Computed values

1. Bi2CuVO7 (space group P-1): DFT-r2SCAN energy above hull 53 meV/atom, cohesive energy 4.55 eV/atom, density 7.14 g/cm³, formation energy with spin-orbit coupling -1.457 eV/atom